crystal  space group  theory  result
sodium hydrogen cyanamide  No. 57  DFT-r2SCAN  field gradient Vzz (H) 3.63 ×10²¹ V/m²; field gradient's asymmetry (H) 0.08; quadrupole coupling size (H) 0.251 MHz; highest NQR line (H) 0.193 MHz
Ca₄TcN₅ (calcium technetium nitride)  No. 79  DFT-r2SCAN  field gradient Vzz (Ca) -2.52 ×10²¹ V/m²; field gradient's asymmetry (Ca) 0.26; quadrupole coupling size (Ca) 2.49 MHz; highest NQR line (Ca) 0.530 MHz; field gradient Vzz (Tc) 20.4 ×10²¹ V/m²; field gradient's asymmetry (Tc) 0.00
Bi6MgO4(PO4)4  P-1  DFT-r2SCAN  field gradient Vzz (Mg) 3.33 ×10²¹ V/m²; field gradient's asymmetry (Mg) 0.36; quadrupole coupling size (Mg) 16.0 MHz; highest NQR line (Mg) 4.69 MHz
Rb2CuInCl6  Fm-3m  r²SCAN+rVV10  field gradient Vzz (Rb) 0.00 ×10²¹ V/m²; field gradient Vzz (Cu) 0.00 ×10²¹ V/m²; field gradient Vzz (In) 0.00 ×10²¹ V/m²; field gradient Vzz (Cl) 14.3 ×10²¹ V/m²; field gradient's asymmetry (Cl) 0.00; quadrupole coupling size (Cl) 28.2 MHz
BaMgMnF₇ (barium magnesium manganese fluoride)  No. 14  r²SCAN+U  field gradient Vzz (Ba) -7.05 ×10²¹ V/m²; field gradient's asymmetry (Ba) 0.67; quadrupole coupling size (Ba) 40.2 MHz; highest NQR line (Ba) 21.6 MHz; field gradient Vzz (Mg) 0.95 ×10²¹ V/m²; field gradient's asymmetry (Mg) 0.62
LiTlScBr₅ (lithium thallium scandium bromide)  No. 15  r²SCAN+rVV10  field gradient Vzz (Li) 0.036 ×10²¹ V/m²; field gradient's asymmetry (Li) 0.70; quadrupole coupling size (Li) 0.035 MHz; highest NQR line (Li) 0.019 MHz; field gradient Vzz (Tl) 13.2 ×10²¹ V/m²; field gradient's asymmetry (Tl) 0.60
RbLiSr₂I₆ (rubidium lithium strontium iodide)  No. 146  r²SCAN+rVV10  field gradient Vzz (Rb) 1.77 ×10²¹ V/m²; field gradient's asymmetry (Rb) 0.00; quadrupole coupling size (Rb) 5.71 MHz; highest NQR line (Rb) 2.85 MHz; field gradient Vzz (Li) 0.00 ×10²¹ V/m²
NaMg₂CoH₈ (sodium magnesium cobalt hydride)  No. 164  DFT-r2SCAN  field gradient Vzz (Na) 0.77 ×10²¹ V/m²; field gradient's asymmetry (Na) 0.00; quadrupole coupling size (Na) 1.92 MHz; highest NQR line (Na) 0.962 MHz; field gradient Vzz (Mg) -1.85 ×10²¹ V/m²; field gradient's asymmetry (Mg) 0.00
intermetallic MgPt₃In₂  No. 10  DFT-r2SCAN  field gradient Vzz (Mg) 0.46 ×10²¹ V/m²; field gradient's asymmetry (Mg) 0.63; quadrupole coupling size (Mg) 2.20 MHz; highest NQR line (Mg) 0.620 MHz
Pr₆N₃S₄Cl  No. 62  DFT-r2SCAN  field gradient Vzz (Cl) 3.45 ×10²¹ V/m²; field gradient's asymmetry (Cl) 0.82; quadrupole coupling size (Cl) 6.83 MHz; highest NQR line (Cl) 3.78 MHz
RaMnF₆ (radium manganese fluoride)  No. 166  r²SCAN+U  field gradient Vzz (Ra) 2.39 ×10²¹ V/m²; field gradient's asymmetry (Ra) 0.00; field gradient Vzz (Mn) -0.35 ×10²¹ V/m²; field gradient's asymmetry (Mn) 0.00; quadrupole coupling size (Mn) 2.76 MHz; highest NQR line (Mn) 0.827 MHz
Rb₂KAg₃As₂ (rubidium potassium silver arsenide)  No. 166  r²SCAN+rVV10  field gradient Vzz (Rb) 2.58 ×10²¹ V/m²; field gradient's asymmetry (Rb) 0.00; quadrupole coupling size (Rb) 8.32 MHz; highest NQR line (Rb) 4.16 MHz; field gradient Vzz (K) -0.72 ×10²¹ V/m²; field gradient's asymmetry (K) 0.00
Au₄AlP₁₀ (gold aluminum phosphide)  No. 160  DFT-r2SCAN  field gradient Vzz (Al) -1.68 ×10²¹ V/m²; field gradient's asymmetry (Al) 0.00; quadrupole coupling size (Al) 5.95 MHz; highest NQR line (Al) 1.78 MHz
Cu₃TeS₃Cl  No. 160  DFT-r2SCAN  field gradient Vzz (S) 16.7 ×10²¹ V/m²; field gradient's asymmetry (S) 0.33; quadrupole coupling size (S) 28.1 MHz; highest NQR line (S) 14.3 MHz; field gradient Vzz (Cl) -7.94 ×10²¹ V/m²; field gradient's asymmetry (Cl) 0.00
Sc5Ni2Pt  I4/mcm  DFT-r2SCAN  field gradient Vzz (Ni) 4.85 ×10²¹ V/m²; field gradient's asymmetry (Ni) 0.55; quadrupole coupling size (Ni) 19.0 MHz; highest NQR line (Ni) 9.98 MHz
Mn₆NiGaN₂ (manganese nickel gallium nitride)  No. 225  DFT-r2SCAN  field gradient Vzz (N) 0.00 ×10²¹ V/m²